Calculated properties

compound	theory	phonon cutoff frequency [cm⁻¹]	ωLO,max at Γ [cm⁻¹]	average phonon frequency [cm⁻¹]	θD (from mean phonon frequency) [K]	largest frequency gap in the phonon band structure [cm⁻¹]	ZPVE [meV per atom]
gamma-Cu2V2O7	DFT (r2SCAN)	985	985	387	742	144	71.9